DFT results

Compound	Space group	System	Method	Mean tensile surface stress averaged over directions [N/m]
LaCuO3	Pm-3m	(221) surface, ending in Cu0.5O0.5 (out of CuO2) over half a plane of LaO, CuO1.5 (out of CuO2) and LaO and, on the other side, ending in 0.5 O (out of CuO2) over half a plane of LaO, Cu0.5O1.5 (out of CuO2) and LaO	r2SCAN meta-GGA	0.5